Hg2SnGeAs4 (space group I-4); r2SCAN+rVV10; principal component of the electric field gradient at the tin site: -0.52 ×10²¹ V/m²; EFG asymmetry parameter η at the Sn site: 0.00; EFG asymmetry parameter η at the Ge site: 0.00
WMnB (space group Pnma); r2SCAN; principal component of the electric field gradient at the tungsten site: -5.09 ×10²¹ V/m²; EFG asymmetry parameter η at the W site: 0.27; principal component of the electric field gradient at the manganese site: 1.39 ×10²¹ V/m²; EFG asymmetry parameter η at the Mn site: 0.67; Mn quadrupolar coupling magnitude: 11.1 MHz; position of the highest-frequency peak in the manganese NQR spectrum: 3.11 MHz